Calculated properties

Crystal; Space group; Theory; Result
orthorhombic Ca3SnH2; #63; DFT (r2SCAN); "conventional cell volume 526.3 Å³; number of atoms in the cell 24; volume per atom 21.93 Å³"
monoclinic In2GaBSb4; #6; PET-OMAD-S (machine-learned potential); "unit cell volume 226.4 Å³; number of formula units Z 1"
Sm2O3; P-3m1; DFT-PBEsol; "conventional cell volume 70.11 Å³; number of atoms in the cell 5; volume per atom 14.02 Å³"
tetragonal CaCo2P2; #139; DFT-PBEsol; cell volume (10 atoms) 135.8 Å³
YInO2S; P4mm; PET-OMAD-S (machine-learned potential); "unit cell volume 87.30 Å³; number of formula units Z 1"
lead-tin yellow type I (Pb2SnO4); #135; hybrid DFT (HSE06); "conventional cell volume (Z = 4) 495.0 Å³; volume per atom 17.68 Å³"
rhombohedral TlIn2UI6; #146; r2SCAN+U; "volume of the conventional unit cell (hexagonal axes, Z = 3) 1450 Å³; volume per atom 48.32 Å³"
monoclinic SrCaMg2; #12; TM; "cell volume 262.8 Å³; number of atoms in the cell 8"
tetragonal Cs2HgO2; #139; DFT-PBEsol; conventional cell volume (10 atoms) 274.7 Å³
hexagonal MgSn; #187; PBEsol+D3(BJ); "unit cell volume (Z = 1) 44.99 Å³; volume per atom 22.50 Å³"
rocksalt CrN; #225; RPBE; "cell volume V 72.00 Å³; number of atoms in the cell 8"
CuZrTiSe4; Imma; DFT (r2SCAN); "unit cell volume (28 atoms) 620.8 Å³; volume per atom 22.17 Å³"
monoclinic Fe4Ni; #12; EAM (force field); "unit cell volume 113.5 Å³; number of formula units Z 2"
Ba2LaRuO6; R-3; SevenNet-l3i5 (machine-learned potential); unit cell volume (hexagonal axes, Z = 3) 484.1 Å³
orthorhombic BaCa3Ga2; #65; DFT (r2SCAN); "unit cell volume 438.4 Å³; number of atoms in the cell 12"
cubic PtCuGaCd; #216; mBEEF; "cell volume 243.5 Å³; number of atoms in the cell 16; volume per atom 15.22 Å³"
tetragonal Ba2TcO4; #139; hybrid DFT (HSE06); "unit cell volume 215.5 Å³; number of formula units Z 2"
trigonal AcAgSO6; #149; MACE-MPA-0 (machine-learned potential); "unit cell volume 122.7 Å³; number of atoms in the cell 9"
Li2B4O7; I41cd; rVV10; "volume of the conventional unit cell (104 atoms) 940.2 Å³; volume per atom 9.040 Å³"
monoclinic GaAl2As3; #9; DFT (r2SCAN); "cell volume 548.4 Å³; number of formula units Z 4"
monoclinic CsRb5Cl2Br4; #12; r2SCAN+D3(BJ); conventional cell volume (24 atoms) 955.1 Å³
Ge13C3; Cm; DFT-PBE; cell volume (Z = 2) 618.0 Å³
rhombohedral PbCdSeTe; #160; PET-OMat-S (machine-learned potential); conventional cell volume (hexagonal axes, Z = 3) 351.7 Å³
trigonal BaMgBiH; #156; r2SCAN+rVV10; conventional cell volume (4 atoms) 105.4 Å³